PET-OMat-S (machine-learned potential) run on cubic ordered Ba0.5Ca0.5Zn0.5Cd0.5 (F-43m, No. 216) finished: bulk modulus B_0 = 23 GPa
HSE run on monoclinic Mg4Pd6SnPb intermetallic (C2/m, No. 12) finished: mean atomic volume = 16.8 Å^3/atom
r2SCAN+rVV10 run on monoclinic rubidium actinium tin sulfide (RbAcSnS3) (P21/m, No. 11) finished: E_form = -1.56 eV/atom
GGA-PBEsol run on triclinic SnCdCuAgSeS3 (P1, No. 1), +1.5% equibiaxial strain in (010) finished: minimum optical phonon frequency ω_min at the Γ point (imaginary modes negative) = 45.85 cm^-1
HSE run on cubic strontium chromium niobium oxide (Sr4CrNb3O12) (Im-3m, No. 229) finished: computed E_gap = 0.00 eV
r²SCAN run on hexagonal BaLaPd4In2 intermetallic (P-6m2, No. 187) finished: E_form = -0.76 eV/atom
r2SCAN+rVV10 shifted to the HSE06 gap run on tetragonal cesium rubidium vanadium selenide (CsRb2VSe4) (I-42m, No. 121) finished: ordinary refractive index at 589 nm = 2.55, index of refraction for c-polarized light (589 nm) = 2.71
PET-OMAD-S (machine-learned potential) run on cubic ordered GaAs0.75Sb0.25 (P-43m, No. 215) finished: shear modulus (VRH average) = 35.43 GPa, VRH Young's modulus = 88.81 GPa, elastic stiffness coefficient c11 = 92.02 GPa, elastic stiffness coefficient c12 = 44.03 GPa, elastic stiffness coefficient c44 = 46.00 GPa, polycrystalline Poisson's ratio ν (Hill average) = 0.253